| formula | symmetry | system | theory | remark | calculated band gap [eV] | measured |
|---|---|---|---|---|---|---|
| C8F8 | I41/a, #88 | - | HSE | - | 5.55 | C8F8 (fluorographene): optical gap = 3.8 eV (298 K, sheets dispersed in acetone, band-to-band emission peak, photoluminescence) |
| titanium platinum tin silicide Ti2Pt2SnSi | Pm, #6 | - | HSE | - | 1.44 | - |
| aluminum nitride AlN | F-43m, #216 | +1.5% equibiaxial strain in (001) | TASK | - | 4.45 | unstrained AlN (zincblende, F-43m): band gap = 5.34 eV |
| monoclinic MnGeO3 | - | - | HSE | - | 2.61 | - |
| C2H6Se6 | P21/c | at 2 GPa | HSE06+D3(BJ) | - | 0.44 | - |
| sodium neodymium telluride NaNdTe2 | R-3m, #166 | - | HSE | 4f levels left out | 1.71 | - |
| CsMg2Cd2As3 | Pmmm | - | HSE | - | 1.34 | - |
| Pd-Zn compound Pd3Zn | P-6m2, #187 | - | optB86b-vdW | - | 0.00 | - |